First-principles data

Compound & Space group & Method & Cell volume V [Å³] & Number of formula units Z & Volume per atom [Å³] \\
\hline
Sr2LaTaP4 & C2/m & PBEsol & 378.3 & 2 & 23.64 \\